Calculations on Sr4SCl6 (P42/nmc) with r2SCAN+rVV10 yield a formation energy relative to the convex hull of 51 meV per atom, a crystal binding energy relative to isolated atoms of 4.50 eV atom⁻¹ and a crystallographic density Dx of 3.02 g cm⁻³.

Calculations on Ba5Ga6O14 (Cmc21) with r2SCAN meta-GGA yield a formation energy relative to the convex hull of 42 meV per atom, a crystal binding energy relative to isolated atoms of 5.18 eV atom⁻¹ and a crystallographic density Dx of 5.45 g cm⁻³.

Calculations on Na2MnNpCl8 (P2/m) with r2SCAN+U yield a formation energy relative to the convex hull of 37 meV per atom and a crystallographic density Dx of 3.22 g cm⁻³.

Calculations on La2MgO4 (Cmce) with r2SCAN meta-GGA yield a formation energy relative to the convex hull of 35 meV per atom, a crystal binding energy relative to isolated atoms of 6.44 eV atom⁻¹ and a crystallographic density Dx of 6.32 g cm⁻³.

With r2SCAN+U, we obtain for CrTa2O5N (Cm) a formation energy relative to the convex hull of 50 meV per atom, a crystallographic density Dx of 8.34 g cm⁻³ and a DFT+SOC formation energy of -2.606 eV atom⁻¹.

With r2SCAN+U, we obtain for Mg3FeCr8O16 (P1) a formation energy relative to the convex hull of 0.0 meV per atom and a crystallographic density Dx of 4.55 g cm⁻³.

Calculations on CsRbMgPb (Ama2) with r2SCAN meta-GGA yield a formation energy relative to the convex hull of 4 meV per atom, a crystal binding energy relative to isolated atoms of 1.72 eV atom⁻¹, a crystallographic density Dx of 3.99 g cm⁻³ and a DFT+SOC formation energy of -0.252 eV atom⁻¹.

Calculations on NaBa2LaF8 (I-4m2) with r2SCAN meta-GGA yield a formation energy relative to the convex hull of 44 meV per atom, a crystal binding energy relative to isolated atoms of 5.39 eV atom⁻¹ and a crystallographic density Dx of 4.61 g cm⁻³.

Calculations on K2Zn5P4 (Cmcm) with r2SCAN meta-GGA yield a formation energy relative to the convex hull of 0.0 meV per atom, a crystal binding energy relative to isolated atoms of 2.51 eV atom⁻¹ and a crystallographic density Dx of 4.10 g cm⁻³.

Calculations on Sc2Br3Cl (C2/m) with r2SCAN+rVV10 yield a formation energy relative to the convex hull of 15 meV per atom, a crystal binding energy relative to isolated atoms of 4.26 eV atom⁻¹ and a crystallographic density Dx of 3.91 g cm⁻³.

With r2SCAN+U, we obtain for NiTi4(PO4)6 (R-3) a formation energy relative to the convex hull of 2 meV per atom and a crystallographic density Dx of 3.13 g cm⁻³.

With r2SCAN meta-GGA, we obtain for CaLa2ZrO6 (R-3) a formation energy relative to the convex hull of 39 meV per atom, a crystal binding energy relative to isolated atoms of 6.88 eV atom⁻¹ and a crystallographic density Dx of 5.64 g cm⁻³.

Calculations on Na2Pb2(CO3)3 (Amm2) with r2SCAN meta-GGA yield a formation energy relative to the convex hull of 1 meV per atom, a crystal binding energy relative to isolated atoms of 5.15 eV atom⁻¹, a crystallographic density Dx of 4.72 g cm⁻³ and a DFT+SOC formation energy of -1.592 eV atom⁻¹.

With r2SCAN+rVV10, we obtain for C16H14CaN2O4 (C2/c) a formation energy relative to the convex hull of 146 meV per atom, a crystal binding energy relative to isolated atoms of 5.25 eV atom⁻¹ and a crystallographic density Dx of 1.59 g cm⁻³.

With r2SCAN+rVV10, we obtain for AlPSe4 (C2/c) a formation energy relative to the convex hull of 18 meV per atom, a crystal binding energy relative to isolated atoms of 3.47 eV atom⁻¹ and a crystallographic density Dx of 3.70 g cm⁻³.

Calculations on Na2LiCoF6 (I4/m) with r2SCAN+U yield a formation energy relative to the convex hull of 13 meV per atom and a crystallographic density Dx of 3.57 g cm⁻³.

Calculations on CsCl-type rubidium bromide (Pm-3m) with r2SCAN+rVV10 yield a formation energy relative to the convex hull of 0.0 meV per atom, a crystal binding energy relative to isolated atoms of 3.14 eV atom⁻¹ and a crystallographic density Dx of 4.06 g cm⁻³. In the lab, RbBr (Fm-3m) shows a cohesive energy of 139.3 kcal/mol, or 3.02 eV per atom. In the lab, RbBr (face-centred cubic, Fm-3m) shows a density of 3.35 g/cm³.

Calculations on BaZnWF7 (P21/c) with r2SCAN+U yield a formation energy relative to the convex hull of 40 meV per atom and a crystallographic density Dx of 6.18 g cm⁻³.

With r2SCAN+U, we obtain for YFe3(BO3)4 (P3121) a formation energy relative to the convex hull of 15 meV per atom and a crystallographic density Dx of 4.11 g cm⁻³.

With r2SCAN+U, we obtain for Ag2MnPdCl6 (R3) a formation energy relative to the convex hull of 43 meV per atom and a crystallographic density Dx of 4.45 g cm⁻³.

Calculations on CsAgIn2Br8 (P-3) with r2SCAN+rVV10 yield a formation energy relative to the convex hull of 30 meV per atom, a crystal binding energy relative to isolated atoms of 2.85 eV atom⁻¹ and a crystallographic density Dx of 4.57 g cm⁻³.

Calculations on BaBAsS4 (Pnma) with r2SCAN+rVV10 yield a formation energy relative to the convex hull of 0.0 meV per atom, a crystal binding energy relative to isolated atoms of 4.45 eV atom⁻¹ and a crystallographic density Dx of 3.39 g cm⁻³.

Calculations on RbCdInBr6 (P312) with r2SCAN+rVV10 yield a formation energy relative to the convex hull of 29 meV per atom, a crystal binding energy relative to isolated atoms of 2.75 eV atom⁻¹ and a crystallographic density Dx of 4.13 g cm⁻³.

With r2SCAN+rVV10, we obtain for Rb2CeI4Br2 (C2/m) a formation energy relative to the convex hull of 48 meV per atom, a crystal binding energy relative to isolated atoms of 3.28 eV atom⁻¹, a crystallographic density Dx of 4.42 g cm⁻³ and a DFT+SOC formation energy of -1.637 eV atom⁻¹.